Calculated properties

Q: What does r2SCAN give for B7O9Cl3 in R3?
A: The cell volume (hexagonal axes) is 1549 Å³ and the number of atoms in the cell is 57.

Task: estimate the PBEsol result for tetragonal PrLiOS in P4/nmm, No. 129.
Answer: cell volume 128.3 Å³ and number of formula units Z 2